Simulation summary

Zr2Nb2Zn (I4/mmm) / r²SCAN / unit-cell volume (Z = 2): 192.0 Å³ / volume per atom: 19.20 Å³